DFT results

ordered InP0.2As0.2Sb0.6 in Imm2, orthorhombic
functional: r²SCAN
unit-cell volume: 636.5 Å³
number of atoms in the cell: 20

Ce2N2Te in P-3m1, trigonal
functional: GGA-PBEsol
unit-cell volume: 98.49 Å³
number of formula units Z: 1
volume per atom: 19.70 Å³

ZrTc2 in P6_3/mmc, hexagonal
functional: r²SCAN
unit-cell volume (Z = 4): 204.0 Å³

InGaPAs in Pmm2, orthorhombic
functional: r²SCAN
unit-cell volume: 96.69 Å³
number of formula units Z: 1
volume per atom: 24.17 Å³

MgPtGa5 in P4/mmm, tetragonal
functional: r²SCAN
unit-cell volume: 123.1 Å³
number of formula units Z: 1

CoNiPd4 in Amm2
functional: PET-OMat-S (machine-learned potential)
unit-cell volume (12 atoms): 168.5 Å³
volume per atom: 14.05 Å³

Ca5Si3 in I4/mcm, tetragonal
functional: PET-OMat-S (machine-learned potential)
unit-cell volume: 864.3 Å³
number of atoms in the cell: 32
volume per atom: 27.01 Å³

RbNaCuSb in P2_1/m, monoclinic
functional: HSE
unit-cell volume (Z = 2): 240.2 Å³
volume per atom: 30.03 Å³

BaAl2C2 in P-3m1, trigonal
functional: GGA-PBEsol
unit-cell volume: 74.96 Å³
number of atoms in the cell: 5

Sr2TiNbO6 in Fm-3m, cubic
functional: GGA-PBEsol
unit-cell volume: 496.0 Å³
number of formula units Z: 4
volume per atom: 12.40 Å³

Li4MgZnO4 in P-3m1, trigonal
functional: r²SCAN
unit-cell volume: 85.10 Å³
number of formula units Z: 1
volume per atom: 8.510 Å³

YSbO3 in R3m, rhombohedral
functional: r²SCAN
unit-cell volume (hexagonal axes, 15 atoms): 266.1 Å³